Simulation summary

CsUAuS₃ (Cmcm, orthorhombic)
functional: DFT-PBEsol
mean density of states in a window of roughly ±0.4 eV centred on EF: 0.963 states/eV per atom
spin polarisation of the electronic states near the Fermi level: 98.30 %